First-principles data

FeN2 (space group Pnnm); DFT (r2SCAN); mean Bader charge on iron atoms 1.42 e; mean Bader charge on nitrogen atoms -0.71 e
K2CeCdO4 (space group P2/m); DFT (r2SCAN); mean Bader charge on potassium atoms 0.82 e; mean Bader charge on cerium atoms 2.28 e; mean Bader charge on cadmium atoms 1.23 e; mean Bader charge on oxygen atoms -1.28 e
monoclinic yttrium manganese palladium oxide (Y2MnPdO6) (space group P2_1/c, no. 14); r2SCAN+U; mean Bader charge on yttrium atoms 2.25 e; mean Bader charge on manganese atoms 1.94 e; mean Bader charge on palladium atoms 1.06 e; mean Bader charge on oxygen atoms -1.25 e
monoclinic Tl2KBS3 (space group P2_1/m, no. 11); r2SCAN+rVV10; mean Bader charge on potassium atoms 0.83 e; mean Bader charge on thallium atoms 0.55 e; mean Bader charge on boron atoms 1.73 e; mean Bader charge on sulfur atoms -1.22 e
tetragonal intermetallic MgCo4Sn6 (space group I-42m, no. 121); DFT (r2SCAN); mean Bader charge on magnesium atoms 1.57 e; mean Bader charge on cobalt atoms -0.56 e; mean Bader charge on tin atoms 0.11 e
fcc zirconium; DFT (r2SCAN); mean Bader charge on zirconium atoms 0.03 e
monoclinic hafnium zirconium sulfide (HfZrS4) (space group C2/m, no. 12); r2SCAN+rVV10; mean Bader charge on hafnium atoms 2.24 e; mean Bader charge on zirconium atoms 2.20 e; mean Bader charge on sulfur atoms -1.11 e
orthorhombic PaON (space group Pnma, no. 62); DFT (r2SCAN); mean Bader charge on protactinium atoms 2.79 e; mean Bader charge on oxygen atoms -1.26 e; mean Bader charge on nitrogen atoms -1.52 e